DFT results

Formula; Symmetry; Method; Result
InScTe3; R3m, rhombohedral; r2SCAN+rVV10; "minimum optical phonon frequency at q = 0 28 cm⁻¹; top of the phonon spectrum at Γ with the LO–TO correction applied 248 cm⁻¹; cross-plane static permittivity εs 11.49"
Ir4Nb3Ti; P4/mmm, tetragonal; DFT (r2SCAN); average interband ε₂ between 800 and 2500 nm 32